DFT results

Calculations on BiSn8Be8As12P3 (C2, #5) with r2SCANh yield a unit cell volume of 1414 Å³ and a number of atoms in the cell of 64.

Calculations on RbMgCuTe2 (I-4m2) with PET-MAD-S 1.6 (machine-learned potential) yield a unit cell volume (Z = 2) of 298.4 Å³.

Calculations on Zn2CuPd (P4/mmm, #123) with PET-OMAD-S (machine-learned potential) yield a unit cell volume of 52.25 Å³, a number of formula units Z of 1 and a volume per atom of 13.06 Å³.

Calculations on TaLaMg2O6 (C2/m, #12) with GGA-PBE yield a unit cell volume (Z = 2) of 275.9 Å³.

Calculations on AlCo4Mn3 (Cmmm, #65) with GGA-PBEsol yield a unit cell volume (16 atoms) of 177.7 Å³.

With r2SCAN+rVV10, we obtain for Y2Co3 (Cmce) a unit cell volume (Z = 4) of 357.0 Å³.

Calculations on Li2HfN2 (P63/mmc) with GGA-PBEsol yield a unit cell volume of 98.00 Å³, a number of formula units Z of 2 and a volume per atom of 9.800 Å³.

With PET-MAD-S 1.6 (machine-learned potential), we obtain for SnSi3Ge4 (Amm2) a unit cell volume of 369.9 Å³ and a number of formula units Z of 2.

With MACE-MPA-0 (machine-learned potential), we obtain for Cu7Co (Fmmm, #69) a unit cell volume of 381.3 Å³ and a number of atoms in the cell of 32.

Calculations on ZnAuNiSr (R3m, #160) with GGA-PBEsol yield a unit cell volume (hexagonal axes) of 251.6 Å³ and a number of formula units Z of 3.

With GGA-PBEsol, we obtain for Ta2LiKO6 (R32, #155) a unit cell volume (hexagonal axes, 30 atoms) of 358.7 Å³ and a volume per atom of 11.96 Å³.

Calculations on Al2VO5 (Cmcm) with r2SCAN+U yield a unit cell volume (32 atoms) of 321.3 Å³ and a volume per atom of 10.04 Å³.

With rev-vdW-DF2, we obtain for In2TeSe (P-6m2, #187) a unit cell volume of 530.5 Å³ and a number of formula units Z of 4.

Calculations on TaHf5C4 (C2/m, #12) with LDA yield a unit cell volume of 276.4 Å³ and a number of formula units Z of 2.

With r2SCAN+U, we obtain for CoCdCs2O4 (P21/m, #11) a unit cell volume of 306.2 Å³, a number of atoms in the cell of 16 and a volume per atom of 19.14 Å³.

Calculations on Nb2SrBaO6 (Fm-3m, #225) with GGA-PBE yield a unit cell volume of 547.4 Å³ and a number of formula units Z of 4.

With r²SCAN, we obtain for BiSrNa (P4/nmm, #129) a unit cell volume (6 atoms) of 203.7 Å³.

Calculations on RuMnAs (P-62m, #189) with GGA-PBEsol yield a unit cell volume of 128.5 Å³ and a number of atoms in the cell of 9.

With MS-PBEl, we obtain for Mo2CaBaO8 (I-4, #82) a unit cell volume (24 atoms) of 373.4 Å³ and a volume per atom of 15.56 Å³.

Calculations on VPtS4 (C2/m) with rVV10 yield a unit cell volume (24 atoms) of 452.1 Å³.

With r2SCAN+rVV10, we obtain for BiPtBa (P-6m2, #187) a unit cell volume of 92.16 Å³ and a number of atoms in the cell of 3.

Calculations on δ-MoN (P63mc, #186) with PET-OMAD-S (machine-learned potential) yield a unit cell volume of 157.0 Å³, a number of atoms in the cell of 16 and a volume per atom of 9.816 Å³.

With r²SCAN, we obtain for YbCs2Cl4 (I4/mmm, #139) a unit cell volume of 501.1 Å³ and a number of formula units Z of 2.

With GGA-PBEsol, we obtain for AgSiP (R3m, #160) a unit cell volume (hexagonal axes) of 180.8 Å³ and a number of atoms in the cell of 9.

With rev-vdW-DF2, we obtain for BaCaPH (P63mc) a unit cell volume (8 atoms) of 216.0 Å³.

Calculations on Au3Co3O8 (R32, #155) with GGA-PBE (remark: doubtful) yield a unit cell volume (hexagonal axes, 42 atoms) of 514.6 Å³.

With LDA, we obtain for In2GaN3 (P3m1) a unit cell volume of 82.58 Å³ and a number of atoms in the cell of 6.

With GGA-PBEsol, we obtain for SnAl2Mn3 (Cmmm, #65) a unit cell volume (12 atoms) of 166.7 Å³.

With r2SCAN+rVV10, we obtain for Cd (P-3m1, #164) a unit cell volume of 107.6 Å³ and a number of atoms in the cell of 5.

Calculations on Zr2Si (I4/mcm, #140) with LDA yield a unit cell volume of 221.0 Å³, a number of atoms in the cell of 12 and a volume per atom of 18.42 Å³.

With r²SCAN, we obtain for Ta5GeSi2 (I4/mcm, #140) a unit cell volume of 512.0 Å³, a number of formula units Z of 4 and a volume per atom of 16.00 Å³.

Calculations on Pt4Ca3Sr (P4/mmm, #123) with r²SCAN yield a unit cell volume of 174.1 Å³ and a number of formula units Z of 1.